First-principles data

## monoclinic In4Al2AsPSb4 (space group C2, No. 5)
LDA results
conventional cell volume: 706.2 Å³
number of formula units Z: 2

## LiMgAs (space group F-43m)
PBE+D2 results
conventional cell volume: 230.1 Å³
number of atoms in the cell: 12

## AgAu2Al3O6 (space group C2/m)
r²SCAN results
conventional cell volume (24 atoms): 266.2 Å³

## BaAuBO3 (space group P21/m)
r²SCAN results
conventional cell volume: 190.3 Å³
number of atoms in the cell: 12
volume per atom: 15.86 Å³

## cubic YPb3 (space group Pm-3m, No. 221)
LDA results
conventional cell volume: 105.7 Å³
number of formula units Z: 1
volume per atom: 26.43 Å³

## monoclinic FeCo3P4O16 (space group Pm, No. 6)
PBE+U results
conventional cell volume (Z = 1): 281.8 Å³

## ScNi2 (space group Fd-3m)
r²SCAN results
conventional cell volume: 322.1 Å³
number of atoms in the cell: 24
volume per atom: 13.42 Å³

## tetragonal IrGa3 (space group P42/mnm, No. 136)
PBEsol results
conventional cell volume: 280.0 Å³
number of atoms in the cell: 16
volume per atom: 17.50 Å³

## TiPt2Ni (space group I4/mmm)
rev-vdW-DF2 results
conventional cell volume (Z = 2): 112.4 Å³

## orthorhombic BaAl2Te4 (space group Cccm, No. 66)
PET-OMAD-S (machine-learned potential) results
conventional cell volume: 959.5 Å³
number of formula units Z: 4

## hexagonal TiMoS4 (space group P-6m2, No. 187)
PBE+D3(BJ) results
conventional cell volume: 106.4 Å³
number of formula units Z: 1

## trigonal Mn2CrTe6 (space group P-31m, No. 162)
r²SCAN+rVV10 results
conventional cell volume: 237.8 Å³
number of atoms in the cell: 9